DFT-r2SCAN run on CaGa2S4 (calcium gallium sulfide) (Fddd) finished: DOS effective mass md* of the conduction band = 1.2 m0, Nc at 300 K = 3.2e+19 cm⁻³, energy difference between the first and second conduction bands = 0.16 eV, hole eff. mass = 0.97 m0, hole DOS effective mass = 1.7 m0, effective density of states for holes at T = 300 K = 5.7e+19 cm⁻³
DFT-r2SCAN run on Na14Cd2O9 (P-3) finished: DOS effective mass md* of the conduction band = 0.35 m0, Nc at 300 K = 5.2e+18 cm⁻³, energy difference between the first and second conduction bands = 1.96 eV, hole eff. mass = 27 m0, hole DOS effective mass = 25 m0, effective density of states for holes at T = 300 K = 3.2e+21 cm⁻³
r2SCAN+rVV10 run on SrSiS3 (P21/c) finished: DOS effective mass md* of the conduction band = 2.6 m0, Nc at 300 K = 1.1e+20 cm⁻³, energy difference between the first and second conduction bands = 0.00 eV, hole eff. mass = 4.2 m0, hole DOS effective mass = 5.5 m0, effective density of states for holes at T = 300 K = 3.2e+20 cm⁻³
DFT-r2SCAN run on KLiNpF6 (P-31c) finished: DOS effective mass md* of the conduction band = 34 m0, Nc at 300 K = 4.9e+21 cm⁻³, energy separation to the next conduction band of the same spin = 0.00 eV, energy of the opposite-spin conduction band minimum above the CBM = 0.24 eV, hole DOS effective mass = 41 m0, effective density of states for holes at T = 300 K = 6.5e+21 cm⁻³
DFT-r2SCAN run on CaH3K (Pnma) finished: DOS effective mass md* of the conduction band = 0.68 m0, Nc at 300 K = 1.4e+19 cm⁻³, energy difference between the first and second conduction bands = 0.00 eV, hole eff. mass = 20 m0, hole DOS effective mass = 23 m0, effective density of states for holes at T = 300 K = 2.8e+21 cm⁻³
DFT-r2SCAN run on MoNaO6P (P2_1/c) finished: DOS effective mass md* of the conduction band = 13 m0, Nc at 300 K = 1.1e+21 cm⁻³, energy difference between the first and second conduction bands = 0.00 eV, hole eff. mass = 10 m0, hole DOS effective mass = 7.1 m0, effective density of states for holes at T = 300 K = 4.7e+20 cm⁻³
r2SCAN+U run on LaO6Ti2Y (Pmc2_1) finished: DOS effective mass md* of the conduction band = 2.6 m0, Nc at 300 K = 1.1e+20 cm⁻³, energy separation to the next conduction band of the same spin = 0.08 eV, hole eff. mass = 17 m0, hole DOS effective mass = 14 m0, effective density of states for holes at T = 300 K = 1.3e+21 cm⁻³
r2SCAN+rVV10 run on Cs4F2H3K (Immm) finished: DOS effective mass md* of the conduction band = 1.8 m0, Nc at 300 K = 5.8e+19 cm⁻³, energy difference between the first and second conduction bands = 0.13 eV, hole eff. mass = 1.6 m0, hole DOS effective mass = 2.7 m0, effective density of states for holes at T = 300 K = 1.1e+20 cm⁻³
r2SCAN+rVV10 run on AcCeCs2S4 (P2/m) finished: DOS effective mass md* of the conduction band = 1.2 m0, Nc at 300 K = 3.2e+19 cm⁻³, energy separation to the next conduction band of the same spin = 0.00 eV, energy of the opposite-spin conduction band minimum above the CBM = 0.05 eV, hole DOS effective mass = 15 m0, effective density of states for holes at T = 300 K = 1.5e+21 cm⁻³
DFT-r2SCAN run on Cd2Nb2O7 (Ima2) finished: DOS effective mass md* of the conduction band = 0.38 m0, Nc at 300 K = 5.9e+18 cm⁻³, energy difference between the first and second conduction bands = 0.96 eV, hole eff. mass = 2.7 m0, hole DOS effective mass = 7.3 m0, effective density of states for holes at T = 300 K = 4.9e+20 cm⁻³
r2SCAN+rVV10 run on Cl6K3La (P2_1/c) finished: DOS effective mass md* of the conduction band = 39 m0, Nc at 300 K = 6.1e+21 cm⁻³, energy difference between the first and second conduction bands = 0.00 eV, hole eff. mass = 17 m0, hole DOS effective mass = 19 m0, effective density of states for holes at T = 300 K = 2.1e+21 cm⁻³
r2SCAN+rVV10 run on C12H12Na2O14Rb2 (P-1) finished: DOS effective mass md* of the conduction band = 12 m0, Nc at 300 K = 1e+21 cm⁻³, energy difference between the first and second conduction bands = 0.04 eV, hole eff. mass = 2.9 m0, hole DOS effective mass = 11 m0, effective density of states for holes at T = 300 K = 9.7e+20 cm⁻³
r2SCAN+U run on LaMnO6RbW (P2_1) finished: DOS effective mass md* of the conduction band = 3.1 m0, Nc at 300 K = 1.4e+20 cm⁻³, energy separation to the next conduction band of the same spin = 0.08 eV, hole eff. mass = 7.4 m0, hole DOS effective mass = 11 m0, effective density of states for holes at T = 300 K = 8.8e+20 cm⁻³
DFT-r2SCAN run on Eu3(BO3)2 (C2/c) finished: DOS effective mass md* of the conduction band = 0.45 m0, Nc at 300 K = 7.5e+18 cm⁻³, energy separation to the next conduction band of the same spin = 0.54 eV, energy of the opposite-spin conduction band minimum above the CBM = 0.15 eV, hole DOS effective mass = 21 m0, effective density of states for holes at T = 300 K = 2.4e+21 cm⁻³
r2SCAN+rVV10 run on NaPbLaBr6 (P-31c) finished: DOS effective mass md* of the conduction band = 12 m0, Nc at 300 K = 1.1e+21 cm⁻³, energy difference between the first and second conduction bands = 0.00 eV, hole eff. mass = 0.77 m0, hole DOS effective mass = 0.71 m0, effective density of states for holes at T = 300 K = 1.5e+19 cm⁻³
DFT-r2SCAN run on BiF6Ru (R-3) finished: DOS effective mass md* of the conduction band = 27 m0, Nc at 300 K = 3.5e+21 cm⁻³, energy separation to the next conduction band of the same spin = 0.98 eV, hole eff. mass = 26 m0, hole DOS effective mass = 20 m0, effective density of states for holes at T = 300 K = 2.2e+21 cm⁻³
DFT-r2SCAN run on CsNdO2 (P6_3/mmc) finished: DOS effective mass md* of the conduction band = 1.2 m0, Nc at 300 K = 3.4e+19 cm⁻³, energy difference between the first and second conduction bands = 0.49 eV, hole eff. mass = 3.1 m0, hole DOS effective mass = 5.6 m0, effective density of states for holes at T = 300 K = 3.3e+20 cm⁻³
DFT-r2SCAN run on CuNaO3Ti (Pnma) finished: DOS effective mass md* of the conduction band = 5.1 m0, Nc at 300 K = 2.9e+20 cm⁻³, energy difference between the first and second conduction bands = 0.00 eV, hole eff. mass = 3.1 m0, hole DOS effective mass = 16 m0, effective density of states for holes at T = 300 K = 1.5e+21 cm⁻³
DFT-r2SCAN run on RbK3(TeO3)2 (P321) finished: DOS effective mass md* of the conduction band = 1.8 m0, Nc at 300 K = 6e+19 cm⁻³, energy difference between the first and second conduction bands = 0.84 eV, hole eff. mass = 6.8 m0, hole DOS effective mass = 5.4 m0, effective density of states for holes at T = 300 K = 3.1e+20 cm⁻³
r2SCAN+U run on CaCo3O14P4 (P2_1/c) finished: DOS effective mass md* of the conduction band = 26 m0, Nc at 300 K = 3.2e+21 cm⁻³, energy separation to the next conduction band of the same spin = 0.08 eV, hole eff. mass = 19 m0, hole DOS effective mass = 9.9 m0, effective density of states for holes at T = 300 K = 7.8e+20 cm⁻³
DFT-r2SCAN run on AlIrO6Sn (P-31c) finished: DOS effective mass md* of the conduction band = 15 m0, Nc at 300 K = 1.5e+21 cm⁻³, energy separation to the next conduction band of the same spin = 0.00 eV, hole eff. mass = 2.7 m0, hole DOS effective mass = 9.1 m0, effective density of states for holes at T = 300 K = 6.9e+20 cm⁻³
DFT-r2SCAN run on Cl8Li2Mg3 (C2/m) finished: DOS effective mass md* of the conduction band = 0.41 m0, Nc at 300 K = 6.6e+18 cm⁻³, energy difference between the first and second conduction bands = 1.37 eV, hole eff. mass = 2.2 m0, hole DOS effective mass = 4.4 m0, effective density of states for holes at T = 300 K = 2.3e+20 cm⁻³
r2SCAN+U run on CaMo2O4 (Pmmn) finished: DOS effective mass md* of the conduction band = 0.92 m0, Nc at 300 K = 2.2e+19 cm⁻³, energy separation to the next conduction band of the same spin = 0.26 eV, hole eff. mass = 4.7 m0, hole DOS effective mass = 7.5 m0, effective density of states for holes at T = 300 K = 5.1e+20 cm⁻³
r2SCAN+rVV10 run on CuBr2 (copper dibromide) (C2/m) finished: DOS effective mass md* of the conduction band = 3.7 m0, Nc at 300 K = 1.8e+20 cm⁻³, energy separation to the next conduction band of the same spin = 0.01 eV, hole eff. mass = 1.0 m0, hole DOS effective mass = 3.1 m0, effective density of states for holes at T = 300 K = 1.4e+20 cm⁻³
DFT-r2SCAN run on K2O4P (P2_1/c) finished: DOS effective mass md* of the conduction band = 15 m0, Nc at 300 K = 1.5e+21 cm⁻³, energy difference between the first and second conduction bands = 0.00 eV, hole eff. mass = 8.4 m0, hole DOS effective mass = 11 m0, effective density of states for holes at T = 300 K = 9.6e+20 cm⁻³
r2SCAN+rVV10 run on CsRb5Cl6 (C2/m) finished: DOS effective mass md* of the conduction band = 0.43 m0, Nc at 300 K = 7e+18 cm⁻³, energy difference between the first and second conduction bands = 1.54 eV, hole eff. mass = 6.5 m0, hole DOS effective mass = 13 m0, effective density of states for holes at T = 300 K = 1.1e+21 cm⁻³
DFT-r2SCAN run on Gd2O2(CO3) (gadolinium dioxycarbonate) (Cmcm) finished: DOS effective mass md* of the conduction band = 4.3 m0, Nc at 300 K = 2.3e+20 cm⁻³, energy separation to the next conduction band of the same spin = 0.00 eV, hole eff. mass = 1.9 m0, hole DOS effective mass = 3.4 m0, effective density of states for holes at T = 300 K = 1.5e+20 cm⁻³
DFT-r2SCAN run on InO6SbZn2 (C2/c) finished: DOS effective mass md* of the conduction band = 0.26 m0, Nc at 300 K = 3.4e+18 cm⁻³, energy difference between the first and second conduction bands = 2.93 eV, hole eff. mass = 2.7 m0, hole DOS effective mass = 3.4 m0, effective density of states for holes at T = 300 K = 1.5e+20 cm⁻³
r2SCAN+rVV10 run on C18H16N2O2S2 (P-1) finished: DOS effective mass md* of the conduction band = 4.7 m0, Nc at 300 K = 2.5e+20 cm⁻³, energy difference between the first and second conduction bands = 0.10 eV, hole eff. mass = 3.8 m0, hole DOS effective mass = 4.2 m0, effective density of states for holes at T = 300 K = 2.2e+20 cm⁻³
DFT-r2SCAN run on Zn2(PO4)(OH) (zinc hydroxide phosphate) (P-1) finished: DOS effective mass md* of the conduction band = 0.43 m0, Nc at 300 K = 7e+18 cm⁻³, energy difference between the first and second conduction bands = 2.90 eV, hole eff. mass = 3.7 m0, hole DOS effective mass = 6.8 m0, effective density of states for holes at T = 300 K = 4.4e+20 cm⁻³
r2SCAN+rVV10 run on C10H16CdN6NiO2 (C2/c) finished: DOS effective mass md* of the conduction band = 11 m0, Nc at 300 K = 9e+20 cm⁻³, energy difference between the first and second conduction bands = 0.00 eV, hole DOS effective mass = 20 m0, effective density of states for holes at T = 300 K = 2.3e+21 cm⁻³, ΔE(VB1–VB2) = 0.00 eV
DFT-r2SCAN run on Cs2F4O2Re (C2/m) finished: DOS effective mass md* of the conduction band = 15 m0, Nc at 300 K = 1.4e+21 cm⁻³, energy separation to the next conduction band of the same spin = 0.80 eV, energy of the opposite-spin conduction band minimum above the CBM = 0.53 eV, hole eff. mass = 27 m0, hole DOS effective mass = 19 m0